* (SF3)(BF4) (P23): BSE on r2SCAN S K-edge XLD 0.00 Mb, BSE depth of the lowest-energy S K-edge XAS peak below the CBM 7.8 eV